Crystal & Symmetry & Case & experimental value & Method & Remark & Result \\
\hline
Se$_{5}$Zr & Cmcm, No. 63 & - & - & r2SCAN+D4 & - & visible light transmittance of a film 10 nm thick 39 %; hyperbolic bandwidth 0.00 eV; C* 9; perceptual lightness L* 73; CIELAB red–green component -2; b* color value (+ yellow, − blue) 9 \\
Hf2ON2 & P1 & O vacancy, site 1a at 0.56 0.03 0.78 & - & r2SCAN with HSE06 band edges & further charges may be stable & emission FWHM at room temperature for hole capture in charge state +1 0.51 eV \\
gallium tantalate & I4$_{1}$md, No. 109 & Ta$_{\mathrm{Ga}}^{×}$, 48-atom cell & - & HSE & - & average outward displacement of the defect's nearest neighbors 0.038 Å; greatest distance moved by any host atom 0.171 Å \\
Al$_{3}$PdZr$_{2}$ & P6$_{3}$/mmc, No. 194 & - & - & HSEsol+SOC & - & computed energy band gap 0.00 eV \\
AgAuGa$_{4}$In$_{2}$La$_{2}$ & C2, No. 5 & -0.8% biaxial strain in the (001) plane & - & GGA-PBEsol & - & N(E) within ~0.2 eV of E$_{F}$ 0.306 states/eV per atom; ΔE vs. the undeformed cell 1.310 meV per atom; mean in-plane stress σ$_{∥}$ (positive = tensile) -1.281 GPa \\
C$_{2}$H$_{12}$F$_{5}$N$_{6}$Sb & C2/m, No. 12 & - & - & r2SCAN+rVV10 & - & hole effective mass along b 6.2 mₑ; hole effective mass at 2 degrees from the crystallographic a direction 12 mₑ; effective hole mass along a direction tilted 2° from the normal to the a–b plane 32 mₑ \\
Mo$_{2}$RuSe$_{4}$ & P-1, No. 2 & P$_{\mathrm{Se}}$, site 2i at 0.37 0.63 0.27 & - & r2SCAN with HSE06 band edges & - & acceptor level (0/-) above E$_{v}$ 0.05 eV; acceptor level (0/-) below E$_{c}$ 0.86 eV \\
amorphous Y$_{2}$O$_{3}$/GaAs stack & - & - & - & r2SCAN with hybrid band edges, after melting in r2SCAN & this method failed its lab check & conduction band offset E$_{c}$(Y$_{2}$O$_{3}$) − E$_{c}$(GaAs) 1.444 eV; valence band offset E$_{v}$(GaAs) − E$_{v}$(Y$_{2}$O$_{3}$) 2.788 eV \\
Ba$_{3}$OSi & Pnma, No. 62 & - & - & r2SCAN+rVV10 & - & VB1–VB2 splitting 0.00 eV \\
BiOCl & P4/ncc & - & BiOCl (P4/nmm): band gap 3.21 eV (undoped) & HSE & - & computed energy band gap 3.75 eV \\
NiPdUO6 & P42nm & - & - & r2SCAN+U shifted to the HSE06 gap & - & computed optical absorption onset relative to E$_{g}$ 0.09 eV; lowest photon energy with direct absorption coefficient α$_{dir}$ ≥ 10 μm⁻¹ 2.69 eV; α at 589 nm (direct transitions only) 0.00 per μm; photovoltaic efficiency limit of a 0.5 μm film from direct optical transitions 12.8 % \\
PrCr2Si2C & P4/mmm & - & - & r²SCAN & - & main component V$_{zz}$ of the EFG tensor at C 2.56 ×10²¹ V/m²; quadrupole asymmetry parameter for carbon 0.00 \\
PdPt$_{9}$Y$_{2}$ & P4/mmm, No. 123 & - & - & r²SCAN & - & ε″ (interband, 3 eV) 16; ε″ (interband, 5 eV) 9.2 \\
wurtz-stannite Cu$_{2}$MgSe$_{4}$Si & - & Al$_{\mathrm{Si}}$, in the growth that favours it most & - & r2SCAN with HSE06 band edges & - & E$_{f}$(q = 0, E$_{F}$ = E$_{VBM}$) 0.91 eV; E$_{f}$(q = -1, E$_{F}$ = E$_{VBM}$) 1.02 eV \\
Ag$_{2}$Au$_{5}$Ga & Pbam, No. 55 & - & - & r²SCAN & - & Ga 4p electron count per atom (filled states) 2.5; DOS-weighted average of E − E$_{F}$ over occupied Ga 4p states -4.34 eV \\
(11-20)-oriented Ag$_{3}$Al surface & P-6m2, No. 187 & 7.2 Å film & - & AM05 & - & vacuum work function 4.11 eV \\